Calculated properties

Task: estimate the r2SCAN+rVV10 result for CsTlCl$_2$ (space group R$\bar{3}$m).
Answer: ΔE(VB1–VB2) 0.94 eV